Calculations on NbCo4Ga3 in I4/mmm, tetragonal with PET-OMat-S (machine-learned potential) yield a cell volume V (16 atoms) of 203.2 Å³.
With r2SCAN+U, we obtain for BaPbCr2O5 in Pnma, orthorhombic a unit cell volume (Z = 4) of 469.4 Å³.
Calculations on Al2PAs in P-4m2, tetragonal with GGA-PBEsol yield a unit cell volume of 172.9 Å³, a number of formula units Z of 2 and a volume per atom of 21.61 Å³.
With GGA-PBEsol, we obtain for defect chalcopyrite CdAl2Se4 a volume of the unit cell of 353.7 Å³ and a number of formula units Z of 2.
Calculations on willemite-II Si3N4 with GGA-PBE yield a volume of the conventional unit cell of 273.3 Å³, a number of atoms in the cell of 28 and a volume per atom of 9.760 Å³.
With GGA-PBEsol, we obtain for NaLiNb2Se4 in P-3m1, trigonal a unit cell volume (8 atoms) of 150.2 Å³.
Calculations on Ga3InNAs3 in Amm2, orthorhombic with BEEF-vdW yield a unit cell volume (16 atoms) of 357.5 Å³.
With r2SCAN+rVV10, we obtain for Sr4SiI2Br2 in C2/m, monoclinic a volume of the conventional unit cell of 1371 Å³ and a number of atoms in the cell of 36.
With GGA-PBEsol, we obtain for ordered Sc0.75Al0.25N in R-3m, rhombohedral a volume of the conventional unit cell (hexagonal axes) of 250.5 Å³, a number of atoms in the cell of 24 and a volume per atom of 10.44 Å³.
Calculations on AgAlTe2 in P-4m2, tetragonal with r2SCAN+rVV10 yield a unit cell volume (4 atoms) of 121.1 Å³.
With vdW-DF3-opt1, we obtain for Rb2SbSeCl5 in I4mm, tetragonal a unit cell volume (Z = 2) of 511.0 Å³.
With r2SCAN+rVV10, we obtain for La2ZnNiS6 in P2_1/c, monoclinic a unit cell volume of 812.0 Å³ and a number of formula units Z of 4.
Calculations on V3Te4 in P63/m with HSE06 hybrid DFT yield a unit cell volume (Z = 2) of 319.8 Å³.
With GGA-PBEsol, we obtain for TaNb2C3 in Amm2, orthorhombic a unit-cell volume of 136.1 Å³ and a number of atoms in the cell of 12.
Calculations on HfRu2Ga in Immm, orthorhombic with r2SCAN+SOC yield a unit cell volume (8 atoms) of 121.1 Å³.
Calculations on InBN2 in P-6m2, hexagonal with optB88-vdW yield a volume of the unit cell of 49.49 Å³, a number of formula units Z of 1 and a volume per atom of 12.37 Å³.